compound; symmetry; system; method; remark; result
orthorhombic Ca2ZnO3 (calcium zinc oxide); No. 36; conduction-band electrons; r2SCAN with spin–orbit coupling; -; "S at carrier concentration 1e+18 cm⁻³ and T = 900 K -527 uV/K; S at carrier concentration 1e+19 cm⁻³ and T = 900 K -330 uV/K; S at carrier concentration 1e+20 cm⁻³ and T = 900 K -150 uV/K"
rhombohedral LuBiO3 (lutetium bismuth oxide); No. 161; p-type transport; r2SCAN with spin–orbit coupling; -; "S at carrier concentration 1e+18 cm⁻³ and T = 900 K 868 uV/K; S at carrier concentration 1e+19 cm⁻³ and T = 900 K 669 uV/K; S at carrier concentration 1e+20 cm⁻³ and T = 900 K 471 uV/K; S at carrier concentration 1e+21 cm⁻³ and T = 900 K 271 uV/K"
wurtzite indium(III) arsenide; -; conduction-band electrons; HSE06 with spin–orbit coupling; -; "S at carrier concentration 1e+18 cm⁻³ and T = 900 K -190 uV/K; S at carrier concentration 1e+19 cm⁻³ and T = 900 K -97 uV/K"
orthorhombic ordered Sn0.875Ge0.125O2; No. 71; conduction-band electrons; HSE06 with spin–orbit coupling; -; "S at carrier concentration 1e+18 cm⁻³ and T = 900 K -450 uV/K; S at carrier concentration 1e+19 cm⁻³ and T = 900 K -257 uV/K; S at carrier concentration 1e+20 cm⁻³ and T = 900 K -96 uV/K"
ScSbSe3; P21/m; holes; r2SCAN with spin–orbit coupling; The undoped crystal's own electrons and holes change the coefficient by 10 μV/K or more up to 10¹⁸ per cm³ at 900 K, and the second set's often at heavier doping and lower temperature too. Those values hang on the gap, and on giving electrons and holes the same relaxation time. r2SCAN usually makes a gap too narrow. HSE06 gives these bands a gap of 1.08 eV; "S at carrier concentration 1e+18 cm⁻³ and T = 900 K 308 uV/K; S at carrier concentration 1e+19 cm⁻³ and T = 900 K 367 uV/K; S at carrier concentration 1e+20 cm⁻³ and T = 900 K 186 uV/K; S at carrier concentration 1e+21 cm⁻³ and T = 900 K 52 uV/K"
hexagonal LiNdGe (lithium neodymium germanide); No. 189; conduction-band electrons; hybrid DFT (HSE06); -; "S at carrier concentration 1e+18 cm⁻³ and T = 900 K -33 uV/K; S at carrier concentration 1e+19 cm⁻³ and T = 900 K -39 uV/K; S at carrier concentration 1e+20 cm⁻³ and T = 900 K -71 uV/K; S at carrier concentration 1e+21 cm⁻³ and T = 900 K -31 uV/K"
Sc3InS6; R3; holes; r2SCAN with spin–orbit coupling; -; "S at carrier concentration 1e+18 cm⁻³ and T = 900 K 742 uV/K; S at carrier concentration 1e+19 cm⁻³ and T = 900 K 544 uV/K; S at carrier concentration 1e+20 cm⁻³ and T = 900 K 350 uV/K; S at carrier concentration 1e+21 cm⁻³ and T = 900 K 178 uV/K"
tetragonal Cu2MgSiS4; No. 121; conduction-band electrons; r2SCAN with spin–orbit coupling; -; "S at carrier concentration 1e+18 cm⁻³ and T = 900 K -564 uV/K; S at carrier concentration 1e+19 cm⁻³ and T = 900 K -373 uV/K; S at carrier concentration 1e+20 cm⁻³ and T = 900 K -228 uV/K; S at carrier concentration 1e+21 cm⁻³ and T = 900 K -149 uV/K"